Simulation summary

* monoclinic Pt3Fe [#12]: PBE cell volume (8 atoms) 119.4 Å³, volume per atom 14.93 Å³
* tetragonal B2PN [#115]: r2SCAN conventional cell volume (4 atoms) 34.85 Å³
* monoclinic In2Sb4Te9 [#8]: HSE06+D3 cell volume 959.4 Å³, number of atoms in the cell 30
* Cu2ZnSnS4 [I-42m]: PET-OMAD-S (machine-learned potential) unit cell volume 310.3 Å³, number of atoms in the cell 16
* monoclinic MnTiCl5 [#13]: r2SCAN+U conventional cell volume 706.4 Å³, number of atoms in the cell 28, volume per atom 25.23 Å³
* InGa2BAs3P [Cm]: PBEsol unit-cell volume 332.7 Å³, number of atoms in the cell 16
* hexagonal CsSrCO3F [#187]: PET-OMat-S (machine-learned potential) volume of the unit cell (Z = 1) 127.7 Å³
* BaNiRuO6 [C2]: r2SCAN+U unit cell volume 254.5 Å³, number of atoms in the cell 18
* AuCuSn8 [C222]: PBEsol cell volume 480.1 Å³, number of formula units Z 2
* orthorhombic Hf4NbMoC6 [#38]: HSE06 unit-cell volume (Z = 2) 281.3 Å³
* orthorhombic Zr2RuSi2 [#71]: r2SCAN+rVV10 cell volume 166.2 Å³, number of formula units Z 2, volume per atom 16.62 Å³
* monoclinic LiFe2F7 [#15]: PBE+U unit cell volume 568.4 Å³, number of atoms in the cell 40